Simulation summary

| compound | symmetry | method | formation enthalpy [eV per atom] |
|---|---|---|---|
| OsOF2 | Cmc21 | r2SCAN+rVV10 | -1.53 |